DFT results

## Co$_{5}$Al$_{3}$ (No. 65)
r²SCAN results
Fermi-level DOS projected onto Co 3d orbitals (per eV per Co atom): 0.19
Fermi-level DOS projected onto Al 3p orbitals (per eV per Al atom): 0.16

## Ti$_{2}$Rh$_{9}$Sn (No. 123)
r²SCAN results
Fermi-level DOS projected onto Ti 3d orbitals (per eV per Ti atom): 0.62
Fermi-level DOS projected onto Rh 4d orbitals (per eV per Rh atom): 0.70
Fermi-level DOS projected onto Sn 5s orbitals (per eV per Sn atom): 0.085
Fermi-level DOS projected onto Sn 5p orbitals (per eV per Sn atom): 0.22

## HgMnTe$_{2}$ (No. 160)
r2SCAN+rVV10 results
Fermi-level DOS projected onto Hg 5d orbitals (per eV per Hg atom): 0.009
Fermi-level DOS projected onto Mn 3d orbitals (per eV per Mn atom): 0.27
Fermi-level DOS projected onto Te 5s orbitals (per eV per Te atom): 0.009
Fermi-level DOS projected onto Te 5p orbitals (per eV per Te atom): 0.53

## Ca3IrN3 (Cmcm)
r²SCAN results
Fermi-level DOS projected onto Ca 3d orbitals (per eV per Ca atom): 0.31
Fermi-level DOS projected onto Ir 5d orbitals (per eV per Ir atom): 0.73
Fermi-level DOS projected onto N 2p orbitals (per eV per N atom): 0.32

## Ti2Zn3In3 (Pmmm)
r²SCAN results
Fermi-level DOS projected onto Ti 3d orbitals (per eV per Ti atom): 0.99
Fermi-level DOS projected onto Zn 3d orbitals (per eV per Zn atom): 0.008
Fermi-level DOS projected onto In 5s orbitals (per eV per In atom): 0.009
Fermi-level DOS projected onto In 5p orbitals (per eV per In atom): 0.12

## TaFeSi$_{2}$ (No. 71)
r²SCAN results
Fermi-level DOS projected onto Ta 5d orbitals (per eV per Ta atom): 0.49
Fermi-level DOS projected onto Fe 3d orbitals (per eV per Fe atom): 0.64
Fermi-level DOS projected onto Si 3p orbitals (per eV per Si atom): 0.098

## Ti$_{5}$TaRu$_{4}$ (No. 123)
r²SCAN results
Fermi-level DOS projected onto Ti 3d orbitals (per eV per Ti atom): 0.51
Fermi-level DOS projected onto Ta 5d orbitals (per eV per Ta atom): 0.72
Fermi-level DOS projected onto Ru 4d orbitals (per eV per Ru atom): 0.14

## Hf$_{3}$InP (No. 63)
r²SCAN results
Fermi-level DOS projected onto Hf 5d orbitals (per eV per Hf atom): 0.87
Fermi-level DOS projected onto In 5s orbitals (per eV per In atom): 0.021
Fermi-level DOS projected onto In 5p orbitals (per eV per In atom): 0.21
Fermi-level DOS projected onto P 3p orbitals (per eV per P atom): 0.066